Calculated properties

When Pd9ZnSb2 [P4/mmm] is calculated with r2SCAN meta-GGA, the net moment is 0.00 μB/formula unit.
We ran r2SCAN meta-GGA on Mg3Bi5Ba8O24 [Pm-3m, No. 221] and found that its magnetic moment is 0.00 μB/formula unit.
When Ta7N9 [Immm, No. 71] is calculated with r2SCAN meta-GGA, the total magnetic moment is 0.00 μB/formula unit.
We ran r2SCAN+U on MnAlO5P [P21/c, No. 14] and found that its total spin moment is 0.00 μB per formula unit.
When Al3Tm [Pm-3m, No. 221] is calculated with LDA+U (remark: other calculations of this phase find no net moment), the total magnetic moment per formula unit is 1.31 μB.
When TiBe [Pm-3m] is calculated with r2SCAN+rVV10, the magnetic moment per formula unit is 0.00 μB.
We ran HSE06+D3 on MoSeS [P-6m2] and found that its net magnetic moment is 0.00 μB per formula unit.
We ran r2SCAN meta-GGA on Ra2LaBiO6 [P4/mnc] and found that its magnetic moment is 0.00 μB per formula unit.
When LuTiO3Cl [C2/m] is calculated with optB86b-vdW, the total magnetic moment is 0.00 μB per formula unit.
We ran r2SCAN meta-GGA on TiV2O7 [C2] and found that its total magnetic moment is 0.00 μB/formula unit.
When Rb2PO3F (dirubidium monofluorophosphate) [Pnma, No. 62] is calculated with r2SCAN meta-GGA, the net magnetic moment is 0.00 μB per formula unit.
When Ca2TlAsTe4 [P21/m, No. 11] is calculated with r2SCAN meta-GGA, the magnetic moment per formula unit is 0.00 μB.
We ran r2SCAN meta-GGA on CoIr [Pm-3m, No. 221] (remark: not the ground state) and found that its net magnetic moment is 3.34 μB/formula unit.
When Ag3CaBa [Cmcm, No. 63] is calculated with r2SCAN+rVV10, the total magnetic moment is 0.00 μB per formula unit.
We ran r2SCAN meta-GGA on TiGdO3 [P63/mmc, No. 194] (remark: another spin order may be lower) and found that its net moment is 7.20 μB/formula unit.
We ran TASK on CrSiTe3 (chromium silicon tritelluride) [R-3, No. 148] and found that its magnetic moment per formula unit is 3.0 μB.